[DFT (r2SCAN)] Au2 Fe1 (I4/mmm): enthalpy of formation = 0.1 eV per atom